First-principles data

r²SCAN gives Bi<sub>2</sub>ZnSnO<sub>6</sub> (P2<sub>1</sub>/c) a theoretical least direct gap of 3.42 eV and a theoretical band gap with spin-orbit coupling of 2.87 eV.
HSE06 gives Ba2SrSb2 (P21/c) a theoretical least direct gap of 1.85 eV.
r2SCAN+rVV10 predicts that Sr6As2PCl3 (C2/m) has a theoretical least direct gap of 1.76 eV.
HSE06 gives SrBeTh<sub>2</sub>N<sub>4</sub> (Cmcm) a theoretical least direct gap of 2.42 eV, a theoretical band gap with spin-orbit coupling of 1.63 eV and a theoretical least direct gap with spin-orbit coupling of 2.18 eV.
HSE06 predicts that NaPbMoF6 (P-31c) has a theoretical least direct gap of 3.92 eV.
HSE06 gives C6H10N4O (P-1) a theoretical least direct gap of 5.18 eV and a theoretical band gap with spin-orbit coupling of 5.10 eV.
HSE06 gives BaCaAl<sub>4</sub>O<sub>8</sub> (Imm2) a theoretical least direct gap of 6.68 eV and a theoretical band gap with spin-orbit coupling of 6.34 eV.
HSE06 gives PaScCd2O6 (No. 146) a theoretical least direct gap of 4.26 eV, a theoretical band gap with spin-orbit coupling of 4.04 eV and a theoretical least direct gap with spin-orbit coupling of 4.25 eV.